We ran PBEsol on HfZrW<sub>2</sub>Cr<sub>2</sub> (space group Imm2) and found that its unit cell volume is 195.0 Å³ and its number of formula units Z is 2.

We ran r²SCAN+U on chromium borate (space group Pnma) and found that its volume of the unit cell is 179.2 Å³, its number of atoms in the cell is 20 and its volume per atom is 8.960 Å³.

When ordered Sc<sub>0.6</sub>Ga<sub>0.4</sub>N (space group I4/mmm) is calculated with optB86b-vdW, the unit-cell volume (20 atoms) is 214.3 Å³.

We ran PBE on BiCdO<sub>2</sub>Cl (space group P2<sub>1</sub>/m) and found that its volume of the unit cell (Z = 2) is 209.3 Å³.

When C2H3CuN4S (space group P21/c) is calculated with r²SCAN+rVV10, the volume of the conventional unit cell (44 atoms) is 464.2 Å³.

We ran r²SCAN+D3(BJ) on VWO5 (space group P4/n) and found that its unit cell volume (Z = 2) is 183.2 Å³.

We ran PBEsol on sodium niobate (space group R3m) and found that its volume of the unit cell (hexagonal axes) is 186.3 Å³ and its number of atoms in the cell is 15.

When Na2Pt3S4 (space group Fmmm) is calculated with r²SCAN, the cell volume V (Z = 4) is 758.9 Å³.

We ran r²SCAN on WMoRuCu (space group Pmm2) and found that its volume of the conventional unit cell is 56.65 Å³ and its number of formula units Z is 1.

We ran r²SCAN-L on InAl<sub>4</sub>BiSb<sub>4</sub> (space group Cm) and found that its unit cell volume (Z = 2) is 619.6 Å³.

We ran SevenNet-0 (machine-learned potential) on BaGeZr2O6 (space group Pmm2) and found that its unit cell volume is 150.7 Å³ and its number of formula units Z is 1.

We ran r²SCAN on Ti<sub>2</sub>In<sub>2</sub>N (space group R-3m) and found that its unit-cell volume (hexagonal axes, 15 atoms) is 247.2 Å³.

We ran PET-OMAD-S (machine-learned potential) on monoclinic aluminum niobate and found that its conventional cell volume (Z = 4) is 282.5 Å³.

When BaFe<sub>2</sub>GeSe<sub>6</sub> (space group P4/mbm) is calculated with r²SCAN, the volume of the unit cell (Z = 2) is 600.8 Å³.

When tristrontium silicate (space group I4/mcm) is calculated with r²SCAN, the unit cell volume is 510.1 Å³ and the number of formula units Z is 4.

When ScNiRh2B2 (space group Cccm) is calculated with optB88-vdW, the cell volume is 289.7 Å³, the number of formula units Z is 4 and the volume per atom is 12.07 Å³.

We ran PET-OMat-S (machine-learned potential) on YMn2O6 (space group P-31m) and found that its cell volume is 105.2 Å³ and its number of atoms in the cell is 9.

We ran r²SCAN on SrPb<sub>3</sub> (space group Pm-3m) and found that its cell volume is 125.4 Å³ and its number of formula units Z is 1.

When H-phase Ti<sub>2</sub>AlN is calculated with PBEsol, the unit cell volume is 103.0 Å³ and the number of formula units Z is 2.

When LiH<sub>3</sub>F<sub>4</sub> (space group R3) is calculated with r²SCAN, the cell volume V (hexagonal axes) is 343.0 Å³, the number of atoms in the cell is 24 and the volume per atom is 14.29 Å³.

When Nb5Te4 (space group I4/m) is calculated with r²SCAN, the volume of the conventional unit cell (Z = 2) is 430.4 Å³.

When ordered NbCu<sub>2</sub>Al<sub>0.75</sub>Ga<sub>0.25</sub> (space group I4/mmm) is calculated with BEEF-vdW, the unit cell volume (32 atoms) is 459.2 Å³.

When K<sub>2</sub>In<sub>2</sub>I<sub>5</sub>Br (space group P1) is calculated with HSE06, the cell volume V is 444.1 Å³ and the number of formula units Z is 1.

We ran SevenNet-l3i5 (machine-learned potential) on FeNiCo2Ge8 (space group Immm) (remark: doubtful: it relaxed to a cell whose proportions differ from the given one's by over 8%) and found that its unit cell volume is 407.8 Å³ and its number of atoms in the cell is 24.